Crystal; Symmetry; Theory; Result
tetragonal BaHfSeS2; P4/mmm, no. 123; r2SCAN+rVV10 shifted to the HSE06 gap; "no(589 nm) 3.45; refractive index n in the crystallographic c direction at λ = 589 nm 3.41"
rhombohedral Mg3Ag4In; R-3m, no. 166; r2SCAN+rVV10; calculated VBM–CBM gap 0.00 eV